rVV10 gives BiSbAlS4Br (Cm) (-2.4% biaxial strain in the (001) plane, other dimensions held) a lowest q = 0 optical phonon frequency ν<sub>opt</sub> (minus sign if imaginary) of 55.99 1/cm. r²SCAN gives SrPtAs2 (P2/m) a ⟨V<sub>Bader</sub>⟩(Sr) of 19.1 Å3, a ⟨V<sub>Bader</sub>⟩(Pt) of 26.0 Å3 and a ⟨V<sub>Bader</sub>⟩(As) of 24.8 Å3. r²SCAN gives MnPtAl intermetallic (P6<sub>3</sub>/mmc) an ε<sub>2</sub>^inter(0.5 eV) of 44, an ε<sub>2</sub>^inter(0.75 eV) of 29, an ε<sub>2</sub>^inter(1 eV) of 15, an ε<sub>2</sub>^inter(1.25 eV) of 15, an ε<sub>2</sub>^inter(1.5 eV) of 13 and an ε<sub>2</sub>^inter(2 eV) of 17. r²SCAN gives AgCoS<sub>2</sub> (silver cobalt sulfide) (R-3m) a shear elastic modulus of 33.8 GPa, a Young's modulus of 91.1 GPa, a Poisson's ratio (μ) of 0.35, a volumetric mass density of 5.59 g/cc, a K of 97.4 GPa and an A^U of 5.6. r²SCAN gives Fe<sub>3</sub>Sn intermetallic (Pm-3m) a density of states at the Fermi level of 0.39 per eV per atom. r²SCAN gives Ag<sub>3</sub>Ga<sub>6</sub>Al intermetallic (P-3m1) an elastic tensor component C<sub>11</sub> of 96.3 GPa, an elastic tensor component C<sub>12</sub> of 64.6 GPa, an elastic tensor component C<sub>13</sub> of 58.0 GPa, an elastic tensor component C<sub>33</sub> of 162 GPa, an elastic tensor component C<sub>44</sub> of 29.0 GPa and an elastic tensor component C<sub>14</sub> of 5.2 GPa. r²SCAN predicts that In2SnSiP4 (Fmm2) has an ε<sub>2</sub>^inter(3 eV) of 11 and an ε<sub>2</sub>^inter(5 eV) of 14. r²SCAN predicts that IrO<sub>5</sub>P (C2/c) has a ρλ along the worst axis of 84.4 ×10⁻¹⁶ Ω m² and a transport spin polarisation of -19 %. r²SCAN gives NiAs-type CuSn (P6<sub>3</sub>/mmc) (-2.4% (10-10) biaxial strain) a lowest q = 0 optical phonon frequency ν<sub>opt</sub> (minus sign if imaginary) of 114.3 1/cm. HSEsol gives LuZrSi2 (Amm2) (on the lattice of YLuSi2) an average Fermi velocity of 4.655 10⁵ m/s. LAK gives NbCo<sub>2</sub>Ag intermetallic (Pm-3m) a mean atomic volume of 14.7 Å³ per atom. r2SCAN+rVV10 and r2SCAN gives CdBiO<sub>2</sub>Cl (P2<sub>1</sub>/m) a frequency ω of the strongest infrared-active mode of 310 1/cm, an intensity of the strongest IR band of 1292 km/mol, a total integrated IR intensity of 3037 km/mol and a highest polar LO phonon frequency of 580 1/cm.